Simulation summary

According to PBEsol, Ca₂CuWO₆ [C2/m] has a unit cell volume of 236.8 Å³, a number of atoms in the cell of 20 and a volume per atom of 11.84 Å³.
According to r2SCAN+U+rVV10, GeO2 [P-3m1] has a volume of the unit cell of 32.31 Å³ and a number of atoms in the cell of 3.
According to r²SCAN, Sr₂ZrTiO₆ [Amm2] has a volume of the unit cell of 266.2 Å³ and a number of formula units Z of 2.
According to r2SCAN+D3, defect chalcopyrite HgGa2Se4 [I-4] has a unit-cell volume (Z = 2) of 357.7 Å³.